r²SCAN+rVV10 gives monoclinic CaBa5Te6 [C2/m] an energy above the convex hull of 24 meV/atom, an energy of cohesion of 4.42 eV/atom, a density of 5.00 g/cm3 and a ΔE_f with SOC of -2.052 eV/atom. r2SCAN gives monoclinic MoNa2Te4O12 [C2/c] an energy above the convex hull of 0.0 meV/atom, an energy of cohesion of 4.18 eV/atom, a density of 5.08 g/cm3 and a ΔE_f with SOC of -1.486 eV/atom. In experiments on it, the density is 5.086 g/cm³ (calculated from X-ray cell, X-ray diffraction). r²SCAN+rVV10 predicts that monoclinic RhSbS3 [P21/m] has an energy above the convex hull of 100 meV/atom, an energy of cohesion of 3.98 eV/atom, a density of 5.17 g/cm3 and a ΔE_f with SOC of -0.403 eV/atom. r²SCAN+rVV10 predicts that monoclinic Rb2GeOTeSe [C2/m] has an energy above the convex hull of 63 meV/atom, an energy of cohesion of 3.53 eV/atom, a density of 4.01 g/cm3 and a ΔE_f with SOC of -1.232 eV/atom. r²SCAN+U gives FeTi3Sb2(PO4)6 [R3] an energy above the convex hull of 66 meV/atom, a density of 3.48 g/cm3 and a ΔE_f with SOC of -2.480 eV/atom. r²SCAN+rVV10 gives C9H9FN2O [P-1] an energy above the convex hull of 281 meV/atom, an energy of cohesion of 4.91 eV/atom and a density of 1.51 g/cm3. r2SCAN gives triclinic Ti2MnNa3Se6 [P-1] an energy above the convex hull of 3 meV/atom, an energy of cohesion of 3.89 eV/atom and a density of 4.44 g/cm3. r²SCAN+rVV10 predicts that rhombohedral LuNaSe2 [R-3m] has an energy above the convex hull of 0.0 meV/atom, an energy of cohesion of 4.71 eV/atom and a density of 6.13 g/cm3.